compound	theory	remark	result
amorphous Ge34Te40Se26	r²SCAN+rVV10	a learned potential made the glass	average Born effective charge of Ge 2.22 e; average Born effective charge of Se -1.67 e; average Born effective charge of Te -0.79 e
amorphous Ge26Te50Se24	r²SCAN+rVV10	a learned potential made the glass	average Born effective charge of Ge 2.24 e; average Born effective charge of Se -1.61 e; average Born effective charge of Te -0.40 e
amorphous Ga0.5Si0.3W0.2O1.95	r²SCAN+rVV10	a learned potential made the glass	average Born effective charge of Ga 2.98 e; average Born effective charge of O -1.75 e; average Born effective charge of Si 3.39 e; average Born effective charge of W 4.54 e
amorphous Si58La16Ti15B11 oxide	r²SCAN+rVV10	a learned potential made the glass	average Born effective charge of B 2.27 e; average Born effective charge of La 3.95 e; average Born effective charge of O -1.85 e; average Born effective charge of Si 3.39 e; average Born effective charge of Ti 3.96 e